DFT results

We ran HISS+SOC on Cu3Au-type Ir3Ti and found that its unit cell volume (4 atoms) is 55.85 Å³.
We ran SevenNet-l3i5 (machine-learned potential) on Ni2Pt2Pd3Fe3 in Pm, #6 and found that its cell volume (10 atoms) is 137.3 Å³ and its volume per atom is 13.73 Å³.
When In6AlAs7 in I-4m2 is calculated with LDA, the volume of the unit cell (28 atoms) is 747.5 Å³.
When Al4Nb3C6 in R-3m is calculated with r²SCAN, the volume of the conventional unit cell (hexagonal axes, Z = 3) is 439.0 Å³.
We ran GGA-PBEsol on CdSb-type zinc monoarsenide and found that its unit cell volume (16 atoms) is 304.2 Å³ and its volume per atom is 19.01 Å³.
When 2H-SnS2 in P-3m1 is calculated with rev-vdW-DF2, the cell volume V is 69.27 Å³ and the number of atoms in the cell is 3.
We ran r²SCAN on BeLiSb in P63mc, #186 and found that its unit cell volume is 101.5 Å³, its number of formula units Z is 2 and its volume per atom is 16.92 Å³.
When PbInTi6 in P-6m2, #187 is calculated with LDA, the conventional cell volume (8 atoms) is 136.3 Å³.
We ran r²SCAN on Tc2NCl5 in Cmcm, #63 and found that its unit cell volume is 706.6 Å³ and its number of atoms in the cell is 32.
We ran GGA-PBE on Al3In6Co3Ge in P63/mmc, #194 and found that its unit-cell volume is 468.0 Å³ and its number of atoms in the cell is 26.
When HfBeAs2 in P3m1 is calculated with r²SCAN, the unit cell volume is 75.68 Å³ and the number of atoms in the cell is 4.
When HgSb2 in P-3m1 is calculated with PET-OMat-S (machine-learned potential), the unit-cell volume (Z = 1) is 94.78 Å³.
We ran r²SCAN on Sc4N in I-43m and found that its cell volume V is 794.4 Å³ and its number of atoms in the cell is 40.
We ran r²SCAN on Li4BaBi2 in C2/m and found that its unit-cell volume (14 atoms) is 364.5 Å³.
We ran GGA-PBEsol on Y2PdPtGa4Al8 in I4/mmm and found that its conventional cell volume is 574.0 Å³, its number of atoms in the cell is 32 and its volume per atom is 17.94 Å³.
We ran PBEsol+D3 on wurtzite cadmium(II) selenide in P63mc, #186 and found that its cell volume V (Z = 2) is 110.3 Å³.
We ran r²SCAN on BaNa2NCl in P4/mmm, #123 and found that its cell volume (Z = 1) is 122.4 Å³.
When UBa3Te7 in Imm2, #44 is calculated with r²SCAN+rVV10, the cell volume V (Z = 2) is 827.4 Å³.
We ran r²SCAN on CuCoVTiCa in Cmcm, #63 and found that its cell volume V (40 atoms) is 702.0 Å³.
When Ge5SSe3Te in R3m, #160 is calculated with GGA-PBEsol, the unit cell volume (hexagonal axes) is 665.9 Å³ and the number of formula units Z is 3.
When NbMnRuGa in F-43m is calculated with r²SCAN+rVV10 (remark: doubtful), the unit-cell volume is 236.5 Å³ and the number of atoms in the cell is 16.
When AmV(PO4)2 in C2/m is calculated with r²SCAN+U, the volume of the conventional unit cell (Z = 2) is 294.7 Å³.
When Ni2TiLa in Amm2, #38 is calculated with MACE-MPA-0 (machine-learned potential) (remark: doubtful: it relaxed to a cell whose proportions differ from the given one's by over 8%), the unit-cell volume is 149.1 Å³, the number of atoms in the cell is 8 and the volume per atom is 18.64 Å³.
When GaAlCoY in Cmc21, #36 is calculated with r²SCAN, the volume of the unit cell (Z = 4) is 277.7 Å³.
When RuCo3Sr8 in Pm-3m, #221 is calculated with GGA-PBEsol, the cell volume (Z = 1) is 371.5 Å³ and the volume per atom is 30.96 Å³.
When Hf4Si3As5 in P-42m, #111 is calculated with r²SCAN, the unit cell volume is 214.0 Å³ and the number of formula units Z is 1.
When Ti2Cd in I4/mmm is calculated with LDA, the unit cell volume is 102.1 Å³, the number of formula units Z is 2 and the volume per atom is 17.02 Å³.
When Zn2HgSSe2 in P3m1, #156 is calculated with HSE06, the unit cell volume (6 atoms) is 144.1 Å³.
We ran BLYP on VCu2LiS4 in P-42m, #111 and found that its volume of the conventional unit cell is 188.5 Å³ and its number of atoms in the cell is 8.
When AlTi3Ru4 in Im-3m, #229 is calculated with r²SCAN, the unit cell volume is 225.9 Å³ and the number of formula units Z is 2.
When Nb4V2C3 in P-3m1, #164 is calculated with PET-OMat-S (machine-learned potential), the unit-cell volume is 118.6 Å³ and the number of formula units Z is 1.
When ZrNI (zirconium nitride iodide) in Amm2, #38 is calculated with r²SCAN+rVV10, the volume of the conventional unit cell (12 atoms) is 277.7 Å³ and the volume per atom is 23.14 Å³.